Simulation summary

GaGe2SbSe5 in P3m1 by optPBE-vdW → unit cell volume 230.3 Å³, number of formula units Z 1, volume per atom 25.58 Å³
Sb5As3 in R3m by GGA-PBE → unit cell volume (hexagonal axes) 683.1 Å³, number of formula units Z 3
SmHS in P-6m2 by r²SCAN → unit cell volume 48.96 Å³, number of atoms in the cell 3
Si2H6S in Pnn2 by r2SCAN+rVV10 → unit cell volume 240.8 Å³, number of atoms in the cell 18